SnGe₆Se₃S₂Te₂ (Imm2, No. 44), at 1 GPa by SOGGA11 (remark: doubtful: it relaxed to a cell whose proportions differ from the given one's by over 8%) => atomic volume 21.7 Å^3/atom
Sr₃LaAu₄ (Im3̄m, No. 229) by r²SCAN => electron occupation of the 5d subshell per lanthanum atom 2.6, mean energy of the filled lanthanum 5d states measured from the Fermi level -2.17 eV, electron occupation of the 4f subshell per lanthanum atom 0.2, mean energy of the filled lanthanum 4f states measured from the Fermi level -2.18 eV, electron occupation of the 5d subshell per gold atom 9.8, mean energy of the filled gold 5d states measured from the Fermi level -4.68 eV
hafnium disulfide (Fd3̄m, No. 227), at 600 K by r²SCAN => frequency at 50% cumulative lattice thermal conductivity for 100 nm grains 44 cm^-1, frequency at 90% cumulative lattice thermal conductivity for 100 nm grains 81 cm^-1
YAgCu₄O₈ (I4̄, No. 82), temperature: 900, bands: hse06, carriers: electrons, doping: 19 by perturbation theory (r²SCAN) => electronic relative permittivity εel provided to AMSET 13.1
Sr₂Ca(BO₃)₂ (C2/c, No. 15) by HSE06 => theoretical Eg^dir 6.41 eV
C₂₁H₁₆FN (P1̄, No. 2) by r²SCAN+rVV10 => theoretical band gap 2.85 eV
RuSi₆₄ (P4̄3m, No. 215) by r²SCAN => mean net atomic charge of Ru from Bader analysis -0.41 e, mean net atomic charge of Si from Bader analysis 0.01 e
hexagonal GaN(101̄0)/tetragonal Zr₃GeO₈(001) heterojunction by r²SCAN+rVV10 with HSE06 band edges => band offset VBM(GaN) − VBM(Zr₃GeO₈) 2.16 eV, band offset CBM(GaN) − CBM(Zr₃GeO₈) -0.35 eV
Zr₂TeSe₃ (C2/m, No. 12) by r²SCAN+rVV10 => K0 30 GPa
SrScPt2Zn (I-4m2), (100) surface, 4.2 Å film by HSE06 => work function Φ 3.26 eV
Cu₂ZrS₃ (C2/m, No. 12), electrons as charge carriers by r²SCAN+SOC (remark: The undoped crystal's own electrons and holes change the coefficient by 10 μV/K or more up to 10¹⁸ per cm³ at 600 K and up to 10¹⁹ at 900 K, and the second set's often at heavier doping and lower temperature too. Those values hang on the gap, and on giving electrons and holes the same relaxation time. r2SCAN usually makes a gap too narrow) => highest power factor normalised by the relaxation time at room temperature with a Seebeck coefficient of magnitude no less than 100 microvolts per K 5.8 ×10¹⁰ W/(m K² s)
La₂Ni₅B₄ (C2/m, No. 12) by r²SCAN => (ρλ)_max (worst transport axis) 39.2 ×10⁻¹⁶ Ω m²